DFT results

r²SCAN predicts that Mn3Ir5 in Cmmm has a bulk modulus K of 248 GPa.

r²SCAN predicts that intermetallic BaMg10Al2 in Fmmm, No. 69 has a bulk modulus K of 39 GPa.

GGA-PBEsol gives Zn2SrGeP in I4mm, No. 107 a bulk modulus K of 58 GPa.

r²SCAN predicts that AlAuGeSe4 in I-4, No. 82 has a bulk modulus K of 41 GPa.